First-principles data

## Ag-Au-Ga compound Ag3Au4Ga in #71
r2SCAN results
reflectance (450 nm): 58 %
reflectance (550 nm): 77 %
reflectance (633 nm): 83 %
reflectance (650 nm): 84 %

## La-Cu-Au compound La2CuAu3 in #25
r2SCAN results
resistivity times mean free path along worst axis: 17.7 ×10⁻¹⁶ Ω m²

## Ir-In compound IrIn6 in #123
r2SCAN results
plasma frequency: 6.06 eV
rms Fermi velocity: 8.85 ×10⁵ m/s
resistivity times mean free path: 13.4 ×10⁻¹⁶ Ω m²
lowest plasma frequency: 5.23 eV
highest plasma frequency: 6.43 eV
resistivity times mean free path along best axis: 12.9 ×10⁻¹⁶ Ω m²

## C16H10N4O8Zn2 in #14
r2SCAN+rVV10 results
field gradient Vzz (Zn): -2.98 ×10²¹ V/m²
field gradient's asymmetry (Zn): 0.56
quadrupole coupling size (Zn): 8.78 MHz
highest NQR line (Zn): 2.50 MHz

## Ba3Sr2Cl10 (barium strontium chloride) in #166
r2SCAN+rVV10 results
electron effective mass: 1.30 m_e

## La3Ir in Cmcm
r2SCAN results
magnetic moment: 0.06 μB/atom

## TlPaOBr4 in C2/m
r2SCAN+rVV10 results
electrons per atom (filled shells, Pa 5f): 1.6
band centre from the valence band top (filled shells, Pa 5f): -1.89 eV
electrons per atom (filled shells, O 2p): 4.4
band centre from the valence band top (filled shells, O 2p): -3.40 eV
electrons per atom (filled shells, Br 4p): 5.2
band centre from the valence band top (filled shells, Br 4p): -1.30 eV

## Sn2PbSi5 (tin lead silicide) in #35
r2SCAN results
remark: metallic, and in good metals electrons carry most of the heat; the lattice part leaves out scattering by electrons, so may be too high
lowest optical phonon at the zone centre (negative if imaginary): 48.20 cm⁻¹
mean lattice thermal conductivity at 300 K: 17.19 W/(m K)
mean lattice thermal conductivity at 300 K with a single isotope of each element: 17.91 W/(m K)